First-principles data

| crystal | space group | case | theory | remark | Seebeck coefficient at 300 K (doping 1e+18 per cm³) [μV/K] | Seebeck coefficient at 300 K (doping 1e+19 per cm³) [μV/K] | Seebeck coefficient at 300 K (doping 1e+20 per cm³) [μV/K] | Seebeck coefficient at 300 K (doping 1e+21 per cm³) [μV/K] |
|---|---|---|---|---|---|---|---|---|
| clinoenstatite-type MgGeO3 | - | holes | HSE06+SOC | - | 645 | 448 | 256 | 108 |
| calcium gallium nitride Ca3GaN3 | P6_3/m, no. 176 | holes | r2SCAN+SOC | The undoped crystal's own electrons and holes change the coefficient by 10 μV/K or more up to 10¹⁸ per cm³ at 900 K, and the second set's often at heavier doping and lower temperature too. Those values hang on the gap, and on giving electrons and holes the same relaxation time. r2SCAN usually makes a gap too narrow. HSE06 gives these bands a gap of 1.86 eV | 675 | 476 | 278 | 93 |